Q: What does LDA give for Pb₄SSeTe₂ (No. 6)?
A: The unit cell volume is 237.9 Å³ and the number of formula units Z is 1.